Formula; Symmetry; Theory; Result
Sr6In2NF; Fm-3m; r2SCAN+rVV10; "magnitude of e²qQ/h at the In site 113 MHz; frequency of the uppermost In NQR line 18.8 MHz; nitrogen electric field gradient (Vzz) -0.42 ×10²¹ V/m²; EFG asymmetry parameter η at the N site 0.00; magnitude of e²qQ/h at the N site 0.209 MHz; frequency of the uppermost N NQR line 0.157 MHz"
Ga3Co4Ge; R3, no. 146; r2SCAN meta-GGA; "magnitude of e²qQ/h at the Ge site 39.5 MHz; frequency of the uppermost Ge NQR line 6.58 MHz"
Sr4ZnGa2; I4/mmm; r2SCAN meta-GGA; "magnitude of e²qQ/h at the Zn site 6.71 MHz; frequency of the uppermost Zn NQR line 2.01 MHz; gallium electric field gradient (Vzz) -4.86 ×10²¹ V/m²; EFG asymmetry parameter η at the Ga site 0.72; magnitude of e²qQ/h at the Ga site 20.1 MHz; frequency of the uppermost Ga NQR line 10.9 MHz"
Co3MgB2; P6422, no. 181; r2SCAN meta-GGA; "magnitude of e²qQ/h at the B site 0.795 MHz; frequency of the uppermost B NQR line 0.423 MHz"
ordered Rb0.5Na0.5F; P4/nmm, no. 129; r2SCAN meta-GGA; "magnitude of e²qQ/h at the Na site 1.48 MHz; frequency of the uppermost Na NQR line 0.739 MHz"
MoNbSr2O6; P21/c, no. 14; r2SCAN+U; "magnitude of e²qQ/h at the Nb site 4.31 MHz; frequency of the uppermost Nb NQR line 0.680 MHz; molybdenum electric field gradient (Vzz) 0.52 ×10²¹ V/m²; EFG asymmetry parameter η at the Mo site 0.08; magnitude of e²qQ/h at the Mo site 0.275 MHz; frequency of the uppermost Mo NQR line 0.082 MHz"
ZnThN2; R-3m; r2SCAN meta-GGA; "magnitude of e²qQ/h at the Th site 4513 MHz; frequency of the uppermost Th NQR line 1354 MHz; nitrogen electric field gradient (Vzz) 3.29 ×10²¹ V/m²; EFG asymmetry parameter η at the N site 0.00; magnitude of e²qQ/h at the N site 1.63 MHz; frequency of the uppermost N NQR line 1.22 MHz"
NbInS2; P-6m2, no. 187; r2SCAN meta-GGA; "magnitude of e²qQ/h at the Nb site 37.8 MHz; frequency of the uppermost Nb NQR line 6.31 MHz; sulfur electric field gradient (Vzz) 1.32 ×10²¹ V/m²; EFG asymmetry parameter η at the S site 0.00; magnitude of e²qQ/h at the S site 2.22 MHz; frequency of the uppermost S NQR line 1.11 MHz"